DFT results

Rh₃Hf₂Sc₂ in R-3m / r2SCAN / reflectivity at 450 nm: 35 % / reflectivity at 550 nm: 50 % / reflectivity at 633 nm: 50 % / reflectivity at 650 nm: 50 %
Zr₅MgSb₃ in P6₃/mcm / r2SCAN / formation energy: -0.65 eV per atom
Zn₃S₂Se in P6₃mc, at a pressure of 8 GPa / MN15-L / computed lowest direct band-gap energy E_dir: 2.880 eV
NaCu2H3S2O10 in C2/m / r2SCAN+U / ΔE_hull: 0.0 meV/atom / crystal density: 3.52 g cm⁻³ [measured: density 3.49 g/cm³ (natrochalcite)]
Tl₃KCl₄ in Cmmm / r2SCAN+rVV10 / ΔE_hull: 29 meV/atom / cohesive energy per atom: 3.11 eV per atom / crystal density: 5.19 g cm⁻³ / spin-orbit-corrected formation energy per atom: -1.387 eV per atom
VPdSb in F-43m, at 2.5 GPa / PBEsol / lowest Γ-point phonon frequency excluding acoustic modes (imaginary reported as negative): 174.1 cm-1
C₁₃H₇Cl₃O₃ in P-1 / r2SCAN+rVV10 / cell volume per atom: 11.4 Å³ per atom
Ga₂MnTe₃S in P1, T = 600 K / r2SCAN+rVV10 / frequency at which the normalised accumulated lattice thermal conductivity reaches 50%: 31 cm-1 / frequency at which the normalised accumulated lattice thermal conductivity reaches 90%: 62 cm-1